La5RhTe4 (I4/mmm)
functional: r2SCAN+rVV10
real part of the dielectric constant at a wavelength of 633 nm: 4.6
ε″(633 nm): 4.2